First-principles data

SCAN+rVV10 gives CdCN2 (space group C2/m) a unit-cell volume of 104.5 Å³ and a number of atoms in the cell of 8.

DFT (r2SCAN) predicts that TiMoN2 (space group Pmmn) has a unit-cell volume (8 atoms) of 77.28 Å³ and a volume per atom of 9.660 Å³.

rVV10 predicts that TiW3S5Te3 (space group P3m1) has a unit-cell volume of 258.3 Å³, a number of formula units Z of 1 and a volume per atom of 21.52 Å³.

DFT (r2SCAN) predicts that LiCu2BeAlTe4 (space group Pnma) has a unit-cell volume (Z = 4) of 837.7 Å³ and a volume per atom of 23.27 Å³.

DFT (r2SCAN) gives SrCaTi2F10 (space group C2) a unit-cell volume of 439.1 Å³ and a number of atoms in the cell of 28.

Stillinger-Weber (force field) gives Zn2SeTe (space group P3m1) a unit-cell volume (4 atoms) of 102.6 Å³ and a volume per atom of 25.64 Å³.

rev-vdW-DF2 predicts that Nb2GeSe2 (space group R-3m) has a unit-cell volume (hexagonal axes, 15 atoms) of 308.9 Å³.

r2SCAN+rVV10 predicts that TcB3O8 (space group P212121) has a unit-cell volume (48 atoms) of 603.8 Å³.